Simulation summary

We ran a learned potential, in random cells that it relaxed and DFT didn't on tetragonal Al2BiAs (I-42d, no. 122) (pair: As Bi) and found that its ordering energy by a learned potential, in cells that it relaxed and DFT didn't is 17 meV per atom.
When Sr3Mn2PuO9 (C2/m) is calculated with r²SCAN+U shifted to the HSE06 gap, the onset of direct absorption at 10 per μm is 1.55 eV, the direct absorption at 589 nm is 31 per μm and the efficiency of an ideal solar cell 0.5 μm thick by direct absorption is 29.2 %.
We ran r²SCAN shifted to the HSE06 gap on CsPd2F5 (Imma) and found that its refractive index at long wavelengths is 1.78, its electronic permittivity is 3.15, its refractive index at 589 nm is 1.85, its birefringence at long wavelengths is 0.094, its birefringence at 589 nm is 0.109 and its onset of direct absorption at 1 per μm is 2.76 eV.
We ran r²SCAN+rVV10 on triclinic C28H40N4O4 (P-1, no. 2) and found that its energy above hull is 132 meV/atom, its cohesive energy is 4.67 eV/atom and its density is 1.29 g/cm³.